Task: estimate the GFN1-xTB (tight binding) result for trigonal Al2BGaP4 [P3m1] (+1% isotropic strain within the (0001) plane).
Answer: volume 19.7 Å³/atom

Task: estimate the r²SCAN+rVV10 result for Pm-3m BaSnO3(100) on P-4m2 InGaSb2(001) [zincblende (100)].
Answer: work of separation 1.06 J/m² and shortest distance across 1.96 Å